[HSE06] BaO4Sn3(10-10) surface [#190], terminated by Sn over 2 O, from the bulk band edges: surface electron affinity (EA) = 2.79 eV
[r²SCAN] Cu2MgSc3 [#123]: phonon energy at which the cumulative resistivity at 77 K reaches 50% of its total = 6.2 meV
[r2SCAN with HSE06 band edges] zircon-type ScVO4 [I41/amd], interstitial H, in the growth that favours it most (remark: further charges may be stable): formation energy for E_F in the middle of the band gap = 0.10 eV
[HSE06] MnSc2S4 [Fd-3m], (110) surface, ending in half a plane of S over half a plane of Sc, half a plane of S and MnScS2, from the bulk band edges: surface ionisation energy = 6.65 eV